Calculated properties

[MACE-MPA-0 (machine-learned potential)] Ti6GaC (R-3): conventional cell volume (hexagonal axes, Z = 3) = 369.4 Å³
[r2SCAN] tetragonal RuPb₂ (I4/mcm): conventional cell volume (12 atoms) = 261.7 Å³
[optB86b-vdW] orthorhombic CsLiYTe₃ (Cmcm): conventional cell volume = 832.1 Å³, number of atoms in the cell = 24
[optB88-vdW] Al2B2NAs3 (Amm2): conventional cell volume = 253.7 Å³, number of formula units Z = 2
[SevenNet-0 (machine-learned potential)] trigonal In₄PAs₃ (P3m1): conventional cell volume = 229.5 Å³, number of formula units Z = 1
[r2SCAN] SrLa2SnO6 (R3): conventional cell volume (hexagonal axes, 30 atoms) = 471.8 Å³
[PET-OMAD-S (machine-learned potential)] rhombohedral YNb (R-3m): conventional cell volume (hexagonal axes) = 134.5 Å³, number of atoms in the cell = 6
[PET-MAD-S 1.6 (machine-learned potential)] hexagonal Na₆PBi (P-6m2): conventional cell volume (Z = 1) = 214.8 Å³, volume per atom = 26.85 Å³
[LDA] monoclinic MoRh₅ (Cm): conventional cell volume (Z = 2) = 162.2 Å³
[r2SCAN] tetragonal ZnPbSe₂ (P4/mmm): conventional cell volume = 98.28 Å³, number of formula units Z = 1
[LDA] trigonal Pb₃STe₂ (P-3m1): conventional cell volume = 176.0 Å³, number of formula units Z = 1, volume per atom = 29.34 Å³
[r²SCAN+rVV10] Rb2HoBiS4 (P2/m): conventional cell volume = 219.7 Å³, number of atoms in the cell = 8